Calculated properties

DFT-r2SCAN gives Tl3Fe4F13 (space group I4/mmm) (remark: the magnetic order is undecided) a magnetic moment of 0.02 μB per formula unit.

AM05+SOC gives Fe2Co3Ge (space group P-3m1) a magnetic moment of 9.71 μB per formula unit.

DFT-r2SCAN gives intermetallic Sc₆Co₂Pd (space group No. 71) a magnetic moment of 0.00 μB per formula unit.

DFT-r2SCAN gives TlAsF6 (space group R-3) a magnetic moment of 0.00 μB per formula unit.

DFT-r2SCAN gives the gallium bismuth arsenide Ga₁₂BiAs₁₁ (space group No. 156) a magnetic moment of 0.00 μB per formula unit.

DFT-PBE predicts that the rhodium antimonide Rh₇Sb₈ (space group No. 12) has a magnetic moment of 0.00 μB per formula unit.

DFT-PBEsol predicts that intermetallic Sm₂MnIr₂ (space group No. 12) (remark: another spin order may be lower) has a magnetic moment of 11.30 μB per formula unit.

r2SCAN+rVV10 predicts that K2NbBr4F2 (space group C2/m) has a magnetic moment of 0.00 μB per formula unit.

r2SCAN+U+rVV10 gives NiGe(OH)6 (space group R3) a magnetic moment of 0.00 μB per formula unit.

DFT-PBEsol gives nickel(II) oxide (NiO) (space group No. 225) (remark: doubtful; other calculations of this phase find no net moment) a magnetic moment of 1.09 μB per formula unit.

DFT-PBEsol predicts that CoO₂SSb (space group No. 25) (remark: not the ground state) has a magnetic moment of 2.34 μB per formula unit.

PBE+U gives the bismuth chromium nickel oxide BiCrNi₂O₆ (space group No. 40) a magnetic moment of 0.00 μB per formula unit.

r2SCAN+U predicts that RaCeMn2O5 (space group P4/mmm) has a magnetic moment of 0.71 μB per formula unit.

DFT-r2SCAN predicts that the copper manganese fluoride CuMnF₄ (space group No. 12) has a magnetic moment of 4.00 μB per formula unit.

DFT-r2SCAN gives the gadolinium cobalt phosphide GdCoP (space group No. 109) a magnetic moment of 6.26 μB per formula unit.

DFT-r2SCAN predicts that BSiTa₃Ti (space group No. 39) has a magnetic moment of 0.00 μB per formula unit.

DFT-r2SCAN predicts that CuGaO2 (space group Pna21) has a magnetic moment of 0.00 μB per formula unit.

DFT-r2SCAN predicts that Cs3Br2Cl3 (space group P4/mmm) has a magnetic moment of 0.00 μB per formula unit.

DFT-r2SCAN predicts that SSe₄Si₅Ti₅ (space group No. 85) has a magnetic moment of 0.00 μB per formula unit.

DFT-r2SCAN gives GeS₈Sc₂Zr₂ (space group No. 14) a magnetic moment of 0.00 μB per formula unit.

DFT-r2SCAN gives Fe₁₄Si₄Te₅ (space group No. 65) a magnetic moment of 0.00 μB per formula unit.

DFT-r2SCAN predicts that bismuth magnesium titanate (Bi₂MgTiO₆) (space group No. 146) has a magnetic moment of 0.00 μB per formula unit.

r2SCAN+U gives ZnNi9O10 (space group P-1) a magnetic moment of 0.00 μB per formula unit.

DFT-r2SCAN gives intermetallic CeMgPd (space group No. 189) a magnetic moment of 1.25 μB per formula unit.